First-principles data

Formula  Symmetry  Functional  Volume of the conventional unit cell (hexagonal axes) [Å³]  Number of formula units Z
TaNb  R-3m  PET-OMat-S (machine-learned potential)  109.6  3